DFT results

Calculations on orthorhombic MnTh2N3 in #71 with r²SCAN+SOC yield a Mn orbital moment for magnetization along the a axis of 0.003 μ_B and a Mn orbital moment for magnetization along [0 0.03 1] of 0.026 μ_B.
Calculations on a calcium-on-molybdenum antisite defect in scheelite-type calcium molybdenum oxide with r²SCAN with HSE06 band edges yield an emission FWHM at 300 K for hole capture in charge state -2 of 0.59 eV.